DFT results

We ran GGA-PBEsol on Y4ZnAl3 [P4/mmm] and found that its volume is 22.5 Å³/atom.
When YRh2 on GaSb(001) is calculated with r²SCAN, the interface energy is 0.26 J/m².
We ran r2SCAN+rVV10 on monoclinic Li3TaO4(001) covered by rock-salt KF(100) and found that its work of separation is 0.516 J/m², its shortest distance across is 1.96 Å and its interface dipole is -1.84 eV.
When valence-band holes in SrYCuSe2S [Cmcm, no. 63] is calculated with r2SCAN + SOC, the Seebeck coefficient at 600 K (doping 1e+18 per cm³) is 632 μV/K, the Seebeck coefficient at 600 K (doping 1e+19 per cm³) is 435 μV/K, the Seebeck coefficient at 600 K (doping 1e+20 per cm³) is 252 μV/K and the Seebeck coefficient at 600 K (doping 1e+21 per cm³) is 113 μV/K.